Calculated properties

formula & symmetry & case & method & remark & result \\
\hline
ordered Hg0.5Zn0.5S & Cm & - & DFT (r2SCAN) & - & elastic modulus c46 7.6 GPa \\
Ag2GaAlO4 & I-4 & hole transport & r2SCAN + SOC & The undoped crystal's own electrons and holes change the coefficient by 10 μV/K or more up to 10¹⁸ per cm³ at 600 K and up to 10¹⁹ at 900 K, and the second set's often at heavier doping and lower temperature too. Those values, of which some even have their sign reversed, hang on the gap, and on giving electrons and holes the same relaxation time. r2SCAN usually makes a gap too narrow. HSE06 gives these bands a gap of 1.95 eV & Seebeck coefficient at 900 K and a carrier concentration of 1e+18 cm⁻³ -358 μV K⁻¹; Seebeck coefficient at 900 K and a carrier concentration of 1e+19 cm⁻³ 172 μV K⁻¹; Seebeck coefficient at 900 K and a carrier concentration of 1e+20 cm⁻³ 455 μV K⁻¹; Seebeck coefficient at 900 K and a carrier concentration of 1e+21 cm⁻³ 265 μV K⁻¹ \\
Rb4SSe & P4/mmm & - & DFT-PBEsol & without LO-TO splitting & top zone-centre optical mode 157 1/cm \\
FeNi3As2 & P-1 & - & DFT (r2SCAN) & - & intraband plasma frequency 2.38 eV; RMS Fermi velocity 2.24 ×10⁵ m/s; ρλ 21.0 ×10⁻¹⁶ Ω m²; minimum unscreened plasma frequency 2.12 eV; largest intraband plasma frequency 2.77 eV; ρλ along the most favorable axis 16.3 ×10⁻¹⁶ Ω m² \\
PbZrO3 & P4mm & n-type conduction & r2SCAN + SOC & - & Seebeck coefficient at 300 K and a carrier concentration of 1e+18 cm⁻³ -373 μV K⁻¹; Seebeck coefficient at 300 K and a carrier concentration of 1e+19 cm⁻³ -184 μV K⁻¹; Seebeck coefficient at 300 K and a carrier concentration of 1e+20 cm⁻³ -53 μV K⁻¹ \\
orthorhombic MgB4(100) covered by trigonal CaCd2As2(0001) & - & - & r2SCAN+rVV10 & - & ideal work of separation 1.15 J m-2; shortest nearest-neighbor distance across the interface 2.63 Å \\
BaAg2OsBr8 & P-1 & - & hybrid DFT (HSE06) & - & calculated direct band gap 1.38 eV \\
Sc3MgO & Pm-3m & - & DFT (r2SCAN) & - & resistivity ρ at 300 K 28.0 μΩ·cm \\
ordered HfGa0.75Al0.25 & Pmm2 & - & DFT (r2SCAN) & - & Hf 5d partial density of states at the Fermi level per eV per Hf atom 0.80; Ga 4s partial density of states at the Fermi level per eV per Ga atom 0.004; Ga 4p partial density of states at the Fermi level per eV per Ga atom 0.12; Al 3p partial density of states at the Fermi level per eV per Al atom 0.15 \\
Li2Cu3(SeO3)2(SeO4)2 & C2/c & - & r2SCAN+U & - & E above hull 0.0 meV per atom; calculated density 4.20 g/cm3 \\
CdMgSSe & Pmn21 & - & DFT (r2SCAN) & - & static dielectric constant ε0 7.8 \\
Co3GaAl3 & R-3m & - & DFT (r2SCAN) & - & d(log moment)/d(log volume) 2.85; bulk modulus (K) 157 GPa \\
BiAlTeO6 & P312 & - & DFT (r2SCAN) & - & high-frequency dielectric constant ε∞ 4.43; ε_ionic 18.1; real part of the refractive index 2.10; birefringence 0.038; reflectivity below the band gap 0.126; electronic part of the polarisability (αel) 14.3 Å³ per formula unit \\
Cs3Rb(TeO3)2 & P-3m1 & - & r2SCAN+rVV10 & - & Vzz(O) 10.5 ×10²¹ V/m²; O quadrupolar asymmetry parameter ηQ 0.18; unsigned quadrupole coupling constant (QCC) of O 6.50 MHz; highest nuclear quadrupole resonance frequency of oxygen 1.94 MHz \\
TiMnRh6 & P4/mmm & - & DFT (r2SCAN) & - & unsigned quadrupole coupling constant (QCC) of Mn 4.43 MHz; highest nuclear quadrupole resonance frequency of manganese 1.33 MHz \\
Ba2Ca2BiAsO & I4mm & electrons & r2SCAN + SOC & The undoped crystal's own electrons and holes change the coefficient by 10 μV/K or more up to 10¹⁹ per cm³ at 600 K and up to 10¹⁹ at 900 K, and the second set's often at heavier doping and lower temperature too. Those values hang on the gap, and on giving electrons and holes the same relaxation time. r2SCAN usually makes a gap too narrow. HSE06 gives these bands a gap of 0.39 eV & Seebeck coefficient at 600 K and a carrier concentration of 1e+18 cm⁻³ -109 μV K⁻¹; Seebeck coefficient at 600 K and a carrier concentration of 1e+19 cm⁻³ -216 μV K⁻¹; Seebeck coefficient at 600 K and a carrier concentration of 1e+20 cm⁻³ -92 μV K⁻¹ \\